Calculated properties

According to r²SCAN, NbSiO4 [No. 59] has a magnetic moment per atom of 0.00 μ_B/atom.
According to HSE, Cu2BaO4 [No. 128] has a magnetic moment per atom of 0.00 μ_B/atom.